Computed values

Crystal  Symmetry  Method  σ_abs/V for a small spherical nanoparticle in water at λ = 400–700 nm [μm²/μm³]  σ_abs/V for a small spherical nanoparticle in water at λ = 700–1350 nm [μm²/μm³]
Co2NiPt  I-4m2  r²SCAN  11  3.6